Simulation summary

DFT-PBE gives orthorhombic nickel germanide a unit cell volume (8 atoms) of 109.8 Å³.

DFT (LDA) gives S1 Se1 Zn2 in P3m1 a unit cell volume of 82.28 Å³, a number of formula units Z of 1 and a volume per atom of 20.57 Å³.

PET-OMat-S (machine-learned potential) predicts that the Mg-Pd-Rh compound Mg₄PdRh in Cmmm has a unit cell volume of 212.5 Å³ and a number of formula units Z of 2.

MACE-MPA-0 (machine-learned potential) predicts that the Pt-Ni-Cu-Ru compound PtNi₂CuRu₄ in P4mm has a unit cell volume (Z = 1) of 105.6 Å³.

PET-MAD-S 1.6 (machine-learned potential) predicts that the molybdenum titanium niobium nitride MoTi₂NbN₄ in P2/m has a unit cell volume (Z = 1) of 79.30 Å³.

DFT-PBE predicts that wurtzite CdS in P63mc has a unit cell volume (Z = 2) of 103.6 Å³.

PBE+D3(BJ) predicts that In1 N1 P1 Sb1 in P3m1 has a unit cell volume (4 atoms) of 90.18 Å³.

DFT-r2SCAN gives the calcium magnesium nitride Ca₂MgN in R-3m a unit cell volume (hexagonal axes) of 287.6 Å³ and a number of atoms in the cell of 12.

DFT-PBEsol gives KLaS₂ (potassium lanthanum sulfide) in R-3m a unit cell volume (hexagonal axes) of 338.1 Å³, a number of atoms in the cell of 12 and a volume per atom of 28.17 Å³.

SevenNet-l3i5 (machine-learned potential) gives α-PbO2-type magnesium fluoride a unit cell volume of 134.2 Å³ and a number of atoms in the cell of 12.

DFT-r2SCAN gives the Nb-Au-Al compound NbAuAl in P6₃/mmc a unit cell volume of 100.2 Å³, a number of formula units Z of 2 and a volume per atom of 16.71 Å³.

PET-OMat-S+D3(BJ) (machine-learned potential) gives the scandium indium selenide ScInSe₃ in P3m1 a unit cell volume (Z = 1) of 130.7 Å³.